Simulation summary

1. tetragonal MgAg$_{3}$Al$_{2}$ in P4/mmm: DFT-r2SCAN Ag 4d projected DOS at the Fermi level (states/eV per Ag atom) 0.044, Al 3p projected DOS at the Fermi level (states/eV per Al atom) 0.23
2. rhombohedral NbBS in R$\bar{3}$m: r2SCAN+rVV10 Nb 4d projected DOS at the Fermi level (states/eV per Nb atom) 0.43, B 2p projected DOS at the Fermi level (states/eV per B atom) 0.044, S 3p projected DOS at the Fermi level (states/eV per S atom) 0.093
3. ZrRuAs in Pnma: DFT-r2SCAN Zr 4d projected DOS at the Fermi level (states/eV per Zr atom) 0.72, Ru 4d projected DOS at the Fermi level (states/eV per Ru atom) 0.88, As 4s projected DOS at the Fermi level (states/eV per As atom) 0.013, As 4p projected DOS at the Fermi level (states/eV per As atom) 0.16
4. orthorhombic La$_{3}$GeBi in Cmcm: r2SCAN+rVV10 La 5d projected DOS at the Fermi level (states/eV per La atom) 0.87, La 4f projected DOS at the Fermi level (states/eV per La atom) 0.066, Ge 4s projected DOS at the Fermi level (states/eV per Ge atom) 0.009, Ge 4p projected DOS at the Fermi level (states/eV per Ge atom) 0.16, Bi 6s projected DOS at the Fermi level (states/eV per Bi atom) 0.004, Bi 6p projected DOS at the Fermi level (states/eV per Bi atom) 0.072
5. orthorhombic BiReO$_{4}$ in Cmcm: DFT-r2SCAN Bi 6s projected DOS at the Fermi level (states/eV per Bi atom) 0.001, Bi 6p projected DOS at the Fermi level (states/eV per Bi atom) 0.059, Re 5d projected DOS at the Fermi level (states/eV per Re atom) 0.63, O 2p projected DOS at the Fermi level (states/eV per O atom) 0.070
6. orthorhombic Y$_{4}$Ir$_{13}$Si$_{9}$ in Pmmn: DFT-r2SCAN Y 4d projected DOS at the Fermi level (states/eV per Y atom) 0.51, Ir 5d projected DOS at the Fermi level (states/eV per Ir atom) 0.31, Si 3p projected DOS at the Fermi level (states/eV per Si atom) 0.22
7. Sr3Ga4 in Cmcm: DFT-r2SCAN Sr 4d projected DOS at the Fermi level (states/eV per Sr atom) 0.51, Ga 4s projected DOS at the Fermi level (states/eV per Ga atom) 0.044, Ga 4p projected DOS at the Fermi level (states/eV per Ga atom) 0.48
8. monoclinic LaEuAu$_{2}$ in P2$_{1}$/m: DFT-r2SCAN La 5d projected DOS at the Fermi level (states/eV per La atom) 1.20, La 4f projected DOS at the Fermi level (states/eV per La atom) 0.11, Eu 5d projected DOS at the Fermi level (states/eV per Eu atom) 0.71, Eu 4f projected DOS at the Fermi level (states/eV per Eu atom) 0.40, Au 5d projected DOS at the Fermi level (states/eV per Au atom) 0.049
9. orthorhombic NbNi$_{2}$B$_{4}$ in Immm: DFT-r2SCAN Nb 4d projected DOS at the Fermi level (states/eV per Nb atom) 0.36, Ni 3d projected DOS at the Fermi level (states/eV per Ni atom) 0.76, B 2p projected DOS at the Fermi level (states/eV per B atom) 0.18
10. Cu2MnGaTe4 in I-42m, tetragonal: r2SCAN+rVV10 Cu 3d projected DOS at the Fermi level (states/eV per Cu atom) 0.33, Mn 3d projected DOS at the Fermi level (states/eV per Mn atom) 0.15, Ga 4s projected DOS at the Fermi level (states/eV per Ga atom) 0.009, Ga 4p projected DOS at the Fermi level (states/eV per Ga atom) 0.046, Te 5s projected DOS at the Fermi level (states/eV per Te atom) 0.007, Te 5p projected DOS at the Fermi level (states/eV per Te atom) 0.44
11. monoclinic Sc$_{2}$Pd$_{3}$Ge$_{2}$ in C2/m: DFT-r2SCAN Sc 3d projected DOS at the Fermi level (states/eV per Sc atom) 0.60, Pd 4d projected DOS at the Fermi level (states/eV per Pd atom) 0.16, Ge 4s projected DOS at the Fermi level (states/eV per Ge atom) 0.038, Ge 4p projected DOS at the Fermi level (states/eV per Ge atom) 0.18
12. TiMnFeGe in F-43m: DFT-r2SCAN Ti 3d projected DOS at the Fermi level (states/eV per Ti atom) 0.44, Mn 3d projected DOS at the Fermi level (states/eV per Mn atom) 0.50, Fe 3d projected DOS at the Fermi level (states/eV per Fe atom) 0.57, Ge 4s projected DOS at the Fermi level (states/eV per Ge atom) 0.025, Ge 4p projected DOS at the Fermi level (states/eV per Ge atom) 0.14